## tetragonal Zn3Mn9O16 (P-4m2, No. 115), absolute temperature 300 K
r2SCAN+U results
cutoff frequency for 50% of the phonon heat transport: 72 cm^-1
cutoff frequency for 90% of the phonon heat transport: 230 cm^-1

## YNi4In (Cmmm)
r2SCAN meta-GGA results
calculated density: 8.09 g cm⁻³
signed distance to the hull of all other phases (positive above): 54 meV atom⁻¹
cohesive energy (E_coh): 4.50 eV/atom
density of states at the Fermi energy: 0.63 per eV per atom

## tetragonal ordered In0.4Ga0.6N (I-4m2, No. 119)
TM results
volume: 13.0 A^3/atom

## tetragonal MgVRhIr (P4mm, No. 99)
r2SCAN meta-GGA results
EFG tensor eigenvalue Vzz for Mg: -0.21 ×10²¹ V/m²
asymmetry parameter of the electric field gradient at Mg: 0.00
magnitude of the Mg quadrupole coupling constant: 1.02 MHz
position of the highest-frequency peak in the magnesium NQR spectrum: 0.306 MHz
EFG tensor eigenvalue Vzz for V: 0.68 ×10²¹ V/m²
asymmetry parameter of the electric field gradient at V: 0.00

## trigonal ordered AlP0.5As0.5 (P3m1, No. 156), -2.4% isotropic strain within the (0001) plane
GFN1-xTB (tight binding) results
lowest optical phonon frequency at Γ (imaginary shown as negative): 61.99 cm^-1

## 4H-carborundum (P6_3mc, No. 186), S-C pair (S_C–C_i)
HSE06 hybrid DFT results
remark: S_C–C_i(-1) has rearranged away from the named sites
net spin moment at charge -1: 1 Bohr magnetons

## Tl2CdBr2Cl2 (Ama2), (100) surface
r2SCAN+rVV10 results
E_surf: 0.24 J/m²

## trigonal ordered Sc0.5Al0.5N (P3m1, No. 156), -1.6% isotropic strain within the (0001) plane
r2SCAN meta-GGA results
lowest optical phonon frequency at Γ (imaginary shown as negative): 96.65 cm^-1
average lattice thermal conductivity at 300 K: 67.68 W/m-K
basal-plane (⊥ c) lattice thermal conductivity at T = 300 K: 83.68 W/m-K
c-axis component of the lattice thermal conductivity tensor at 300 K: 35.69 W/m-K
Tr(κL)/3 at 300 K with zero isotopic mass variance: 67.72 W/m-K

## tetragonal magnesium boronitride (Mg3BN3) (P4/mmm, No. 123), +0.5% [001] uniaxial strain
evGW0@r2SCAN results
calculated minimum direct band gap: 2.246 eV

## tetragonal Lu2PdAg (P4/mmm, No. 123), fixed Y2PdAg cell
PET-OMat-S (machine-learned potential) results
lowest optical phonon frequency at Γ (imaginary shown as negative): 59.26 cm^-1

## triclinic CdZn5S2Se4 (P1, No. 1), substitutional As on the Se site (site 2 of 4), 1 in every 8 substituted
DFT (PBEsol) results
remark: doubtful: the moment doesn't fit the electron count, so bands are partly filled on this k-mesh
net spin magnetisation per cell: 0.513 Bohr magnetons
largest on-site spin moment: 0.113 Bohr magnetons

## CrTiO3 (P-1)
r2SCAN+U results
modulus of rigidity: 97 GPa
Young's modulus of elasticity: 252 GPa

## Na3Ca4(N3)3F8 (C2/m)
r2SCANh results
formation enthalpy: -2.15 eV/atom

## monoclinic La3RuSi3(20-1) surface (C2/m, No. 12), terminated by La over La and La
r2SCAN meta-GGA results
La surface-atom displacement along the outward normal, referenced to the slab center: -0.12 angstrom

## tetragonal Pt5AgP (P4/mmm, No. 123)
PBEsol+SOC results
energy below which phonons contribute half of the electrical resistivity at 77 K: 10 meV

## monoclinic praseodymium metaborate (PrB3O6) (C2/c, No. 15)
r2SCAN meta-GGA results
highest longitudinal-optic (LO) polar mode frequency: 1566 cm^-1

## cubic Mn3InC (Pm-3m, No. 221)
r2SCAN meta-GGA results
remark: without LO-TO splitting
maximum zone-center phonon frequency (no LO-TO splitting): 633 cm^-1

## CuMg2(PO4)2 (P-1), (001) surface, ending in O over O and Mg, from the bulk band edges
HSE06 hybrid DFT results
VBM depth below vacuum: 8.49 eV

## Rh(111) bonded to Hf-terminated orthorhombic perovskite-type SrHfO3(010)
r2SCAN+rVV10 results
remark: this method failed a lab check: a work of adhesion's change between two substrates
work of separation (WoS): 1.66 J/m²
work of adhesion Wad (at most 2γ_metal): 1.66 J/m²
equilibrium wetting angle θeq: 112 °

## tetragonal ordered Sr0.5Ca0.5O (P4/mmm, No. 123), at p = 4 GPa
PET-OMAD-S (machine-learned potential) results
lowest optical phonon frequency at Γ (imaginary shown as negative): 147.4 cm^-1
average lattice thermal conductivity at 300 K: 7.994 W/m-K
basal-plane (⊥ c) lattice thermal conductivity at T = 300 K: 8.553 W/m-K
c-axis component of the lattice thermal conductivity tensor at 300 K: 6.875 W/m-K
Tr(κL)/3 at 300 K with zero isotopic mass variance: 8.047 W/m-K

## Co5Zn2AlB2 (P4/mbm)
r2SCAN meta-GGA results
⟨q_Bader⟩(Co): -0.48 e
⟨q_Bader⟩(Zn): 0.53 e
⟨q_Bader⟩(Al): 1.94 e
⟨q_Bader⟩(B): -0.29 e

## tetragonal ordered CdSn0.5Ge0.5P2 (I-4, No. 82)
r2SCAN+rVV10 results
calculated band gap: 1.06 eV

## trigonal tungsten sulfide selenide (WSeS) (P-3m1, No. 164), antisite Se on the S sublattice, at the defect's most favorable μ limit
r2SCAN+rVV10 with HSE06 band edges results
defect formation energy with EF halfway between the VBM and CBM: -0.04 eV

## orthorhombic Y3Ga (Immm, No. 71)
r2SCAN meta-GGA results
net magnetization: 0.00 μ_B/atom

## hexagonal Ta3TeI7 (P6_3mc, No. 186)
HSE06+D3 results
net magnetization: 0.00 μ_B/atom

## tetragonal MoAg2Cu (I4/mmm, No. 139)
r2SCAN meta-GGA results
remark: without LO-TO splitting
maximum zone-center phonon frequency (no LO-TO splitting): 222 cm^-1

## ThTaN3 (Pnma)
r2SCAN meta-GGA results
B0: 258 GPa

## rhombohedral ScTi2N2 (R-3m, No. 166)
r2SCAN meta-GGA results
avg. imaginary dielectric constant from band-to-band transitions (800–2500 nm): 23.9
volume-normalized absorption cross-section of a small spherical particle in water, averaged over λ = 700–1350 nm: 6.7 μm² per μm³
volume-normalized absorption cross-section of a small spherical particle in water, averaged over λ = 400–700 nm: 18.2 μm² per μm³

## orthorhombic ordered Cd0.25Hg0.75S0.25Te0.75 (Amm2, No. 38), fixed MgHg3STe3 cell
PET-OMat-S (machine-learned potential) results
G_VRH: 11.90 GPa
VRH Young's modulus: 32.37 GPa
VRH Poisson's ratio: 0.360
longitudinal wave speed cL in a polycrystal: 2.797 km/s
transverse elastic wave velocity in the polycrystal: 1.308 km/s
elastic Debye temperature θD: 135.8 K

## tetragonal HfCu2Zn (P4/mmm, No. 123)
PET-MAD-S 1.6 (machine-learned potential) results
elastic modulus C44: 68.77 GPa
VRH Poisson's ratio: 0.341
longitudinal wave speed cL in a polycrystal: 4.156 km/s
transverse elastic wave velocity in the polycrystal: 2.044 km/s
elastic Debye temperature θD: 277.6 K

## chalcopyrite silver aluminum ditelluride, interstitial Ag
DD-RSH-CAM results
E(+/0) - E_VBM: 2.12 eV
E_CBM - E(+/0): 0.37 eV
E(0/-) - E_VBM: 2.19 eV
E_CBM - E(0/-): 0.30 eV

## tetragonal La2Ir2AsPO2 (P4mm, No. 99)
r2SCAN meta-GGA results
CIELAB lightness L*: 65
CIE 1976 a* coordinate: -6
yellowness (b*): -2
colour coordinate C* (CIELAB): 7